Computed values

r²SCAN gives Y5PS5 (C2/m) a CIE L* of 35, an a* (CIELAB colour) of 2, a color parameter b* of -22 and a chroma (C*_ab) of 23. r²SCAN gives NaEuPd4 (F-43m) a CIE L* of 81, an a* (CIELAB colour) of -1, a color parameter b* of 4 and a chroma (C*_ab) of 4. r²SCAN gives tetragonal ZnCu4Ca2Ge3 (P-4m2) a CIE L* of 81, an a* (CIELAB colour) of 0.00, a color parameter b* of 9 and a chroma (C*_ab) of 9. r²SCAN gives Zr3NiIrPdAl3 (P-6) a CIE L* of 80, an a* (CIELAB colour) of -5, a color parameter b* of 6 and a chroma (C*_ab) of 7. r²SCAN gives monoclinic NiNbBiSe3 (P21/m) a CIE L* of 71, an a* (CIELAB colour) of 0.00, a color parameter b* of 5 and a chroma (C*_ab) of 5. r²SCAN gives Ta3Mo2B6 (Cmmm) a CIE L* of 79, an a* (CIELAB colour) of 0.00, a color parameter b* of 8 and a chroma (C*_ab) of 8. r²SCAN gives cubic CuRhNiFe (F-43m) a CIE L* of 86, an a* (CIELAB colour) of -5, a color parameter b* of 5 and a chroma (C*_ab) of 7. r²SCAN predicts that orthorhombic Pt3Y2P (Fmmm) has a CIE L* of 77, an a* (CIELAB colour) of 2, a color parameter b* of 6 and a chroma (C*_ab) of 6. r²SCAN gives orthorhombic Ni4Sr3As4 (Immm) a CIE L* of 72, an a* (CIELAB colour) of -8, a color parameter b* of 8 and a chroma (C*_ab) of 11. r²SCAN predicts that Zr6RhBi (Pm-3) has a CIE L* of 85, an a* (CIELAB colour) of 4, a color parameter b* of 8 and a chroma (C*_ab) of 8. r²SCAN gives Y3RhIr2Sn3 (P-62m) a CIE L* of 74, an a* (CIELAB colour) of -3, a color parameter b* of 1 and a chroma (C*_ab) of 3. r²SCAN predicts that tetragonal GaPdRh (I4mm) has a CIE L* of 82, an a* (CIELAB colour) of 2, a color parameter b* of 12 and a chroma (C*_ab) of 12. r²SCAN predicts that rhombohedral ZnPd4Mg2La (R-3m) has a CIE L* of 82, an a* (CIELAB colour) of 4, a color parameter b* of 10 and a chroma (C*_ab) of 11. r²SCAN predicts that orthorhombic AgPtSrBa (Amm2) has a CIE L* of 69, an a* (CIELAB colour) of 2, a color parameter b* of -4 and a chroma (C*_ab) of 5. r²SCAN predicts that tetragonal CuIr3Sr2As4 (P-4m2) has a CIE L* of 72, an a* (CIELAB colour) of 7, a color parameter b* of 9 and a chroma (C*_ab) of 12. r²SCAN predicts that C14 Os2Tb has a CIE L* of 83, an a* (CIELAB colour) of 3, a color parameter b* of 3 and a chroma (C*_ab) of 4.